DFT results

Q: What does HSE06 give for Zn3Si7P6 (space group I-43m)?
A: The bulk modulus in HSE06 is 92 GPa, the shear modulus in HSE06 is 59 GPa and the Young's modulus in HSE06 is 146 GPa.

Q: What does HSE06 give for Ga8SbAs7 (space group F-43m)?
A: The bulk modulus in HSE06 is 69 GPa, the shear modulus in HSE06 is 45 GPa and the Young's modulus in HSE06 is 111 GPa.